First-principles data

Task: estimate the DFT (LDA) result for the (001) Fe2Al surface (I41/amd, tetragonal) (5.6 Å thick layer) (remark: doubtful: it includes the strain energy of another functional's geometry).
Answer: surface energy 2.15 J/m²

Task: estimate the DFT (r2SCAN) result for a neutral vacant O site (Va_{O}) in brannerite-type magnesium metavanadate (Wyckoff position 4i (0.35, 0, 0.89), O-rich limit).
Answer: defect formation energy 3.46 eV